First-principles data

Task: estimate the EAM (force field) result for A15 Ta₃Au (uniaxial strain ε = -1.2% along [110]).
Answer: strain energy per atom 0.959 meV per atom and σ_uniaxial (tensile > 0) -1.352 GPa

Q: What does MS0 give for zinc-blende Si₀.₅Ge₀.₅ (uniaxial strain ε = -0.5% along [110])?
A: The strain energy per atom is 0.284 meV per atom and the σ_uniaxial (tensile > 0) is -0.780 GPa.

Q: What does CHGNet 0.3.0 (machine-learned potential) give for AgCuHgGeSe₄ (Ama2, orthorhombic) ([100] axis strained by +2.4%, remaining dimensions unchanged)?
A: The strain energy per atom is 2.398 meV per atom and the σ_uniaxial (tensile > 0) is 1.299 GPa.

Q: What does PET-MAD-S 1.6+D3(BJ) (machine-learned potential) give for Al5C3N (P63mc) (+2% biaxial strain in the (0001) plane, other dimensions held)?
A: The strain energy per atom is 11.46 meV per atom and the average in-plane stress (tensile positive) is 7.939 GPa.

Task: estimate the PBEsol result for CePt2Zn3 (P6/mmm) (-3% biaxial strain in the (0001) plane).
Answer: strain energy per atom 18.04 meV per atom and average in-plane stress (tensile positive) -6.156 GPa

Q: What does MACE-MPA-0 (machine-learned potential) give for Nb₅Ir₄Pd (P4/mmm, tetragonal) (uniaxial strain ε = -1% along [001])?
A: The strain energy per atom is 1.576 meV per atom and the σ_uniaxial (tensile > 0) is -3.115 GPa.

Task: estimate the PBEsol result for LaBi₂O₄Br (P4/mmm, tetragonal) (uniaxial strain ε = -0.8% along [100]).
Answer: strain energy per atom 0.421 meV per atom and σ_uniaxial (tensile > 0) -0.932 GPa

Task: estimate the PET-OMat-S (machine-learned potential) result for Ni₂AgS₄ (P2/m, monoclinic) ((001) in-plane biaxial strain of -1.6%).
Answer: strain energy per atom 3.568 meV per atom and average in-plane stress (tensile positive) -2.006 GPa

Task: estimate the r²SCAN+SOC result for LaAuSe2 (Pnnm) (-3% biaxial strain in the (010) plane).
Answer: strain energy per atom 5.392 meV per atom and average in-plane stress (tensile positive) -1.026 GPa

Task: estimate the PBEsol result for AgSnSb (F4̄3m, cubic) (uniaxial strain ε = +0.75% along [001]).
Answer: strain energy per atom 0.090 meV per atom and σ_uniaxial (tensile > 0) 0.245 GPa

Task: estimate the r2SCAN result for CaIn2PbBr6 (R3) (+1.5% uniaxial strain along [0001]).
Answer: strain energy per atom 0.242 meV per atom and σ_uniaxial (tensile > 0) 0.142 GPa

Q: What does PET-OMat-S (machine-learned potential) give for La₆AsP₃Se₂ (C2, monoclinic) ((100) in-plane biaxial strain of +2.4%)?
A: The strain energy per atom is 9.960 meV per atom and the average in-plane stress (tensile positive) is 2.341 GPa.